Simulation summary

Ba$_4$HfSnRu$_2$O$_{12}$ (#166) | N12 (remark: doubtful: it includes the strain energy of another functional's geometry) | energy of mixing from Ba4HfRu3O12 and Ba4HfSn3O12 in the R-3m structure 52.93 meV/atom